Calculated properties

sulvanite Cu3VS4 (P-43m)
functional: r2SCAN meta-GGA
remark: signs depend on the cell's orientation
second-order nonlinear coefficient d14: -3.74 pm/V

triclinic lanthanum bismuth oxide (La4Bi2O9) (P1)
functional: r2SCAN meta-GGA
remark: signs depend on the cell's orientation
second-order nonlinear coefficient d32: -1.03 pm/V
second-order nonlinear coefficient d12: 0.92 pm/V
second-order nonlinear coefficient d31: -0.62 pm/V
second-order nonlinear coefficient d13: -0.03 pm/V

I-Cu2WS4
functional: r2SCAN meta-GGA
remark: signs depend on the cell's orientation
second-order nonlinear coefficient d14: 26.3 pm/V

monoclinic Al4(P2S6)3 (C2)
functional: r2SCAN meta-GGA
remark: signs depend on the cell's orientation
second-order nonlinear coefficient d16: -5.07 pm/V
second-order nonlinear coefficient d22: 4.83 pm/V
second-order nonlinear coefficient d23: -0.64 pm/V
second-order nonlinear coefficient d14: -0.16 pm/V

orthorhombic BaB4O7 (Pmn21)
functional: r2SCAN meta-GGA
remark: signs depend on the cell's orientation
second-order nonlinear coefficient d33: -1.87 pm/V
second-order nonlinear coefficient d31: 0.97 pm/V
second-order nonlinear coefficient d32: 0.62 pm/V

tetragonal silver mercury aluminum sulfide (AgHg2AlS4) (I-42m)
functional: r2SCAN meta-GGA
remark: signs depend on the cell's orientation
second-order nonlinear coefficient d14: -38.3 pm/V

rhombohedral COS (R3m)
functional: r2SCAN meta-GGA
remark: signs depend on the cell's orientation
second-order nonlinear coefficient d31: 0.63 pm/V
second-order nonlinear coefficient d22: 0.54 pm/V
second-order nonlinear coefficient d33: -0.34 pm/V

orthorhombic lanthanum indium oxide (La3InO6) (Cmc21)
functional: r2SCAN meta-GGA
remark: signs depend on the cell's orientation
second-order nonlinear coefficient d33: -2.30 pm/V
second-order nonlinear coefficient d31: 1.06 pm/V
second-order nonlinear coefficient d32: 0.13 pm/V